Computed values

[PBEsol] TiIr2Ni (I-4m2) (remark: without LO-TO splitting): highest zone-center phonon = 237 cm-1
[r2SCAN] Al2PtLaGe (#107): interband ε2 (0.5 eV) = 24, interband ε2 (0.75 eV) = 33, interband ε2 (1 eV) = 30, interband ε2 (1.25 eV) = 28, interband ε2 (1.5 eV) = 22, interband ε2 (2 eV) = 23
[r²SCAN with HSE06 band edges] Al2Ca3P4 (#15), Ca_Al center (remark: further charges may be stable): zero phonon line (electron capture at charge 0) = 1.77 eV, relaxation energy (electron capture at charge 0) = 0.53 eV, mean phonon energy (electron capture at charge 0) = 30 meV, lower bound on the Huang Rhys factor (electron capture at charge 0) = 17.6, classical barrier to nonradiative capture (electron capture at charge 0) = 0.72 eV, emission peak if radiative (electron capture at charge 0) = 1.24 eV
[r2SCAN] MoZr4C5 (#87): formation energy = -0.8 eV/atom